Computed values

According to r²SCAN+rVV10 with HSE06 band edges, Ag-site Sr in AgIn₅Se₈ (space group P4̄2m, no. 111) (in the growth regime where the defect forms most readily) has a defect formation energy E^f for a mid-gap Fermi level of 1.07 eV. At the r²SCAN with HSE06 band edges level, a Pd antisite on the Cu site in BiCuPdSe₃ (space group P2₁2₁2₁, no. 19) (in the growth regime where the defect forms most readily) shows a defect formation energy E^f for a mid-gap Fermi level of 0.82 eV. At the r²SCAN+rVV10 with HSE06 band edges level, S-site Se in boron disulfide (space group P2₁/c, no. 14) (crystallographic site 4e at (0.39, 0.74, 0.78), synthesis conditions most favoring the defect) shows a defect formation energy E^f for a mid-gap Fermi level of 0.03 eV. At the r²SCAN with HSE06 band edges level, a native Zn interstitial in KZn₄P₃ (space group R3̄m, no. 166) (in the growth regime where the defect forms most readily) (remark: further charges may be stable) shows a defect formation energy E^f for a mid-gap Fermi level of 1.85 eV. At the r²SCAN with HSE06 band edges level, interstitial H in theta-Al2O3 (space group C2/m) (in the growth that favours it most) shows a defect formation energy E^f for a mid-gap Fermi level of 1.54 eV. At the r²SCAN with HSE06 band edges level, Zn-site Al in zinc antimonate (space group P4₂/mnm, no. 136) (in the growth regime where the defect forms most readily) (remark: further charges may be stable) shows a defect formation energy E^f for a mid-gap Fermi level of -1.29 eV. According to r²SCAN with HSE06 band edges, O-site F in Ba₂ZrTiO₆ (space group Fm3̄m, no. 225) (in the growth regime where the defect forms most readily) (remark: further charges may be stable) has a defect formation energy E^f for a mid-gap Fermi level of -1.38 eV. At the r²SCAN with HSE06 band edges level, Al on Be's site in CdBeS2 (space group I-42d) (in the growth that favours it most) shows a defect formation energy E^f for a mid-gap Fermi level of -0.31 eV. At the r²SCAN with HSE06 band edges level, Zn-site Li in orthorhombic zinc silicon nitride (space group Pna2₁, no. 33) (in the growth regime where the defect forms most readily) (remark: further charges may be stable) shows a defect formation energy E^f for a mid-gap Fermi level of 0.67 eV. At the r²SCAN with HSE06 band edges level, O-site S in K₃(SeO₄)F (space group I4/mcm, no. 140) (in the growth regime where the defect forms most readily) (remark: further charges may be stable) shows a defect formation energy E^f for a mid-gap Fermi level of 5.17 eV. According to r²SCAN with HSE06 band edges, H at an interstitial site in ZnTaO₃F (space group P1̄, no. 2) (in the growth regime where the defect forms most readily) has a defect formation energy E^f for a mid-gap Fermi level of 0.47 eV. At the r²SCAN with HSE06 band edges level, V vacancy in VRuAs (space group F-43m) (in the growth that favours it most) shows a defect formation energy E^f for a mid-gap Fermi level of 1.19 eV. At the r²SCAN with HSE06 band edges level, As-site P in zinc diarsenide (space group P4₃2₁2, no. 96) (8b (0.0 0.98 0.87), allowed μi giving the lowest defect E_form) shows a defect formation energy E^f for a mid-gap Fermi level of 0.10 eV. According to r²SCAN with HSE06 band edges, a Zn antisite on the Rh site in ZnRhF₅ (space group C2/c, no. 15) (in the growth regime where the defect forms most readily) (remark: further charges may be stable) has a defect formation energy E^f for a mid-gap Fermi level of -0.56 eV. According to r²SCAN with HSE06 band edges, Nb on Pd's site in Nb2Pd3Se8 (space group Pbam) (site 4g at 0.14 0.28 0, in the growth that favours it most) has a defect formation energy E^f for a mid-gap Fermi level of 0.67 eV. According to r²SCAN with HSE06 band edges, a Ca vacancy in CaNb₂O₄ (space group Pbcm, no. 57) (in the growth regime where the defect forms most readily) (remark: further charges may be stable) has a defect formation energy E^f for a mid-gap Fermi level of -0.49 eV. At the r²SCAN+rVV10 with HSE06 band edges level, Hg on Mg's site in MgHgSe2 (space group P3m1) (in the growth that favours it most) shows a defect formation energy E^f for a mid-gap Fermi level of 0.05 eV. According to r²SCAN with HSE06 band edges, Hg-site Dy in HgCdO₂ (space group C2/m, no. 12) (host decomposition products as atomic reservoirs) (remark: The perfect crystal gains by a distortion that a defect or a carrier set off in the larger supercell, so it is probably unstable at 0 K, and these numbers are for the undistorted form) has a defect formation energy E^f for a mid-gap Fermi level of 2.55 eV. At the r²SCAN+rVV10 with HSE06 band edges level, F on Te's site in Cd4Te2SeS (space group I-42m) (in the growth that favours it most) shows a defect formation energy E^f for a mid-gap Fermi level of 0.84 eV. According to r²SCAN with HSE06 band edges, S on Zn's site in 8H-ZnS (space group P63mc) (site 2b at 1/3 2/3 0.75, in the growth that favours it most) has a defect formation energy E^f for a mid-gap Fermi level of 2.37 eV. According to r²SCAN with HSE06 band edges, a K antisite on the Cu site in KCuZrS₃ (space group Cmcm, no. 63) (in the growth regime where the defect forms most readily) has a defect formation energy E^f for a mid-gap Fermi level of 3.45 eV. According to r²SCAN with HSE06 band edges, Y-site Ca in cubic yttrium oxide (space group Ia3̄, no. 206) (at (0, 0, 0) on Wyckoff site 8a, growth optimized to form this defect) (remark: further charges may be stable) has a defect formation energy E^f for a mid-gap Fermi level of -0.16 eV. At the r²SCAN with HSE06 band edges level, Cu on Sr's site in cubic SrTiO3 (space group Pm-3m) (in the growth that favours it most) (remark: The perfect crystal gains by a distortion that a defect or a carrier set off in another calculation, so it is probably unstable at 0 K, and these numbers are for the undistorted form) shows a defect formation energy E^f for a mid-gap Fermi level of 1.30 eV. According to r²SCAN with HSE06 band edges, O-site F in calcium acid pyrophosphate (space group C2/c, no. 15) (Wyckoff site 8f, x = 0.09, y = 0.24, z = 0.6, optimal growth conditions for forming this defect) has a defect formation energy E^f for a mid-gap Fermi level of 1.33 eV. According to r²SCAN with HSE06 band edges, Al on Mg's site in inverse spinel MgGa2O4 (space group Imma) (in the growth that favours it most) has a defect formation energy E^f for a mid-gap Fermi level of -1.48 eV. According to r²SCAN with HSE06 band edges, a native La interstitial in LaTa₃O₉ (space group Pnma, no. 62) (in the growth regime where the defect forms most readily) has a defect formation energy E^f for a mid-gap Fermi level of -1.75 eV. At the r²SCAN+rVV10 with HSE06 band edges level, S vacancy in ZrS2 (space group P63mc) (site 2a at 0 0 0.12, in the growth that favours it most) (remark: further charges may be stable) shows a defect formation energy E^f for a mid-gap Fermi level of 1.35 eV. According to r²SCAN+rVV10 with HSE06 band edges, a Te antisite on the Al site in BaAl₂Te₄ (space group P4/nbm, no. 125) (2d (0.75, 0.25, 0.5), growth limit minimizing the defect's ΔHf) has a defect formation energy E^f for a mid-gap Fermi level of 1.66 eV. According to r²SCAN with HSE06 band edges, a P vacancy in chalcopyrite zinc germanium phosphide (in the growth regime where the defect forms most readily) (remark: further charges may be stable) has a defect formation energy E^f for a mid-gap Fermi level of 1.77 eV. At the r²SCAN+rVV10 with HSE06 band edges level, Cl on O's site in Ge3Sb2O9 (space group P63/m) (site 12i at 0.1 0.43 0.1, in the growth that favours it most) shows a defect formation energy E^f for a mid-gap Fermi level of 1.60 eV. According to r²SCAN with HSE06 band edges, Al-site Si in CuAlSeS (space group I2₁2₁2₁, no. 24) (in the growth regime where the defect forms most readily) (remark: further charges may be stable) has a defect formation energy E^f for a mid-gap Fermi level of 0.92 eV. According to r²SCAN+rVV10 with HSE06 band edges, Sb-site Sn in BiSb₃Se₆ (space group P2₁/m, no. 11) (crystallographic site 2e at (0.94, 0.25, 0.17), synthesis conditions most favoring the defect) has a defect formation energy E^f for a mid-gap Fermi level of 0.05 eV.